DFT results

DFT (r2SCAN) gives Mg4PdSn2 (space group Cmmm) an interband ε2 at 0.5 eV of 60, an interband ε2 at 0.75 eV of 63, an interband ε2 at 1 eV of 32, an interband ε2 at 1.25 eV of 18, an interband ε2 at 1.5 eV of 14 and an interband ε2 at 2 eV of 16.